1. triclinic BiMn<sub>2</sub>Cl<sub>8</sub> [#2]: r2SCAN+U+rVV10 net moment 0.00 μB/formula unit
2. rhombohedral Li<sub>6</sub>LaSb<sub>3</sub> [#166]: r2SCAN+D4 net magnetic moment 0.00 μB per formula unit
3. 2H-vanadium diselenide: r2SCAN+D4 magnetic moment 0.00 μB/formula unit
4. super-tetragonal bismuth ferrite: r2SCAN0 magnetic moment 0.00 μB per formula unit